First-principles data

formula; space group; system; method; workfunction [eV]
Magnéli phase V4O7; -; (214) slab, terminated by half a layer of O over half a layer of O and V4O3; DFT-r2SCAN; 4.92
hexagonal manganese germanide (Mn2Ge); P63/mmc, hexagonal; (11-20) slab; DFT-r2SCAN; 4.27